Calculated properties

- orthorhombic RuSi$_{2}$ (ruthenium silicide) (space group Cmce, no. 64), (110) surface plane: r2SCAN meta-GGA (remark: on (110), C next to Si, H to Ru and Si) ΔE‡_diss from CH$_{4}$(g) (r²SCAN) 1.239 eV, r2SCAN saddle-point energy for CH$_{4}$ dissociation 1.24 eV